Simulation summary

We ran PBEsol+DMFT on Hf2ZrV3N6 [P-62m] and found that its largest lasting magnetic moment of any d shell in the paramagnetic regime is 0.148 Bohr magnetons, its maximum short-time (τ = 0) d-shell moment is 1.692 Bohr magnetons and its quasi-particle mass in units of the bare band mass is 1.117.

We ran PBEsol+DMFT on HfV3P2 [I4mm, No. 107] (under biaxial strain of +0.75% in the (110) plane) and found that its largest lasting magnetic moment of any d shell in the paramagnetic regime is 0.592 Bohr magnetons, its maximum short-time (τ = 0) d-shell moment is 1.985 Bohr magnetons and its quasi-particle mass in units of the bare band mass is 1.337.

We ran PBEsol+DMFT on Cu2Cr3TaS8 [R-3m, No. 166] (remark: not the ground state) and found that its largest lasting magnetic moment of any d shell in the paramagnetic regime is 3.090 Bohr magnetons and its maximum short-time (τ = 0) d-shell moment is 3.324 Bohr magnetons.

We ran PBEsol+DMFT on HfPtNiZn [F-43m, No. 216] (under biaxial strain of +1% in the (111) plane) and found that its largest lasting magnetic moment of any d shell in the paramagnetic regime is 0.100 Bohr magnetons, its maximum short-time (τ = 0) d-shell moment is 0.998 Bohr magnetons and its quasi-particle mass in units of the bare band mass is 1.190.

When MnCr2GeSe6 [R3, No. 146] is calculated with PBEsol+DMFT, the largest lasting magnetic moment of any d shell in the paramagnetic regime is 4.009 Bohr magnetons and the maximum short-time (τ = 0) d-shell moment is 4.114 Bohr magnetons.

We ran PBEsol+DMFT on ZrFeCo4 [F-43m, No. 216] and found that its largest lasting magnetic moment of any d shell in the paramagnetic regime is 2.634 Bohr magnetons and its maximum short-time (τ = 0) d-shell moment is 2.819 Bohr magnetons.

We ran PBEsol+DMFT on the (010) surface plane of MnFeS3 [P2_1/m, No. 11] (9.7 Å thick film) and found that its largest lasting magnetic moment of any d shell in the paramagnetic regime is 2.117 Bohr magnetons and its maximum short-time (τ = 0) d-shell moment is 2.677 Bohr magnetons.

We ran PBEsol+DMFT on MnCaSe2 [R-3m, No. 166] (remark: not the ground state) and found that its largest lasting magnetic moment of any d shell in the paramagnetic regime is 4.815 Bohr magnetons and its maximum short-time (τ = 0) d-shell moment is 4.834 Bohr magnetons.

When Ta4Cr2C3 [P3m1] is calculated with PBEsol+DMFT, the largest lasting magnetic moment of any d shell in the paramagnetic regime is 0.246 Bohr magnetons, the maximum short-time (τ = 0) d-shell moment is 1.960 Bohr magnetons and the quasi-particle mass in units of the bare band mass is 1.214.

We ran PBEsol+DMFT on Mg6MnAs2 [P-62m] (+0.75% uniaxial strain along [0001]) and found that its largest lasting magnetic moment of any d shell in the paramagnetic regime is 3.129 Bohr magnetons and its maximum short-time (τ = 0) d-shell moment is 3.254 Bohr magnetons.

When LaPd2As2 [Fmmm, No. 69] is calculated with PBEsol+DMFT, the largest lasting magnetic moment of any d shell in the paramagnetic regime is 0.000 Bohr magnetons, the maximum short-time (τ = 0) d-shell moment is 0.731 Bohr magnetons and the quasi-particle mass in units of the bare band mass is 1.016.

When Pd6NiBi [P4/mmm] (-2% uniaxial strain along [001]) is calculated with PBEsol+DMFT, the largest lasting magnetic moment of any d shell in the paramagnetic regime is 0.792 Bohr magnetons and the maximum short-time (τ = 0) d-shell moment is 1.048 Bohr magnetons.

We ran PBEsol+DMFT on Ta2BeNb3 [R-3m, No. 166] and found that its largest lasting magnetic moment of any d shell in the paramagnetic regime is 0.084 Bohr magnetons, its maximum short-time (τ = 0) d-shell moment is 1.734 Bohr magnetons and its quasi-particle mass in units of the bare band mass is 1.062.

We ran PBEsol+DMFT on Zr2Ni4GaSb [P-3m1, No. 164] (ε_[1-100] = -2%, uniaxial) and found that its largest lasting magnetic moment of any d shell in the paramagnetic regime is 0.059 Bohr magnetons, its maximum short-time (τ = 0) d-shell moment is 1.029 Bohr magnetons and its quasi-particle mass in units of the bare band mass is 1.182.